Computed values

According to r2SCAN, Be3PN (No. 74) has a magnetic moment of 0.00 μB/formula unit. According to r2SCAN+rVV10, chalcopyrite CuAlS2 (No. 122) has a net magnetisation of 0.00 μB per formula unit. At the r2SCAN level, CsV4S8 (C2) shows a total magnetic moment per formula unit of 0.00 μB. According to r2SCAN, Mg2VO3 (No. 71) has a net magnetic moment of 0.00 μB/formula unit. At the PBEsol level, CrTiN2 (R-3m) shows a total spin moment per formula unit of 2.03 μB. At the LDA level, IrCo5 (No. 189) shows a net magnetic moment of 6.53 μB/formula unit. At the r2SCAN level, Cs2HfI6 (No. 164) shows a net moment per formula unit of 0.00 μB. At the HSE06 level, Ba4Mo2TcO12 (No. 166) shows a magnetic moment per formula unit of 0.00 μB. According to r2SCAN, Li2NiOsIr4 (No. 25) has a total spin moment of 0.00 μB/formula unit. At the r2SCAN level, HoZr3Ir2 (No. 26) (remark: 4f moments left out) shows a magnetic moment of 0.00 μB/formula unit. According to PBE, Co3Cu (No. 139) (remark: another spin order may be lower) has a total magnetic moment of 5.08 μB/formula unit. According to r2SCAN, Fe3NiPt12 (No. 123) has a total magnetic moment per formula unit of 15.75 μB. According to r2SCAN, Nb11O14(AsO4)9 (No. 81) has a total magnetic moment per formula unit of 0.00 μB. According to r2SCAN+rVV10, Sr2IrZn (No. 160) has a total spin moment of 0.00 μB/formula unit. At the r2SCAN+D4 level, MoIrAl (No. 216) shows a magnetic moment of 0.00 μB/formula unit. According to r2SCAN, LiMgAlF6 (No. 102) has a M_tot per f.u. of 0.00 Bohr magnetons.